compound & symmetry & system & theory & frequency below which heat is carried (50%) [cm-1] & frequency below which heat is carried (90%) [cm-1] \\
\hline
pyrite FeS2 & Pa-3 & at 300 K & r2SCAN & 174 & 308 \\
orthorhombic Sr$_4$Fe$_4$O$_{11}$ & Cmmm & at 600 kelvin & r2SCAN+U & 76 & 388 \\
cubic MnCu$_7$ & Fm-3m & at 300 kelvin & r2SCAN & 103 & 178 \\
hexagonal CrSe$_2$ & P6$_3$/mmc & at 300 kelvin & r2SCAN+rVV10 & 65 & 114 \\
orthorhombic GdLu$_7$O$_{12}$ & I2$_1$2$_1$2$_1$ & at 300 kelvin & r2SCAN & 47 & 114 \\
Mg3CdO4 & Pmmm & at 600 K & r2SCAN & 87 & 369 \\
tetragonal TmVO$_4$ & I4$_1$/amd & at 600 kelvin & r2SCAN & 67 & 312 \\
hexagonal La$_3$BeVS$_7$ & P6$_3$ & at 600 kelvin & r2SCAN & 40 & 152 \\
Ca2BiGaO6 & P21/c & at 300 K & r2SCAN & 65 & 235 \\
tetragonal Mg$_2$HgZnS$_4$ & I-42m & at 300 kelvin & r2SCAN & 31 & 144 \\
rhombohedral MgZnO$_2$ & R-3m & at 300 kelvin & r2SCAN & 113 & 370 \\
monoclinic Ag$_3$Mg$_2$PtO$_6$ & C2/m & at 300 kelvin & r2SCAN & 50 & 189 \\
Ag2MnInS4 & I-4, No. 82 & at 300 kelvin & r2SCAN & 24 & 55 \\
monoclinic VP$_4$ & C2/c & at 300 kelvin & r2SCAN & 101 & 226 \\
rhombohedral LaSb$_5$O$_{12}$ & R-3m & at 600 kelvin & r2SCAN & 52 & 283 \\
monoclinic Pt$_3$Si & - & at 300 kelvin & r2SCAN & 53 & 127 \\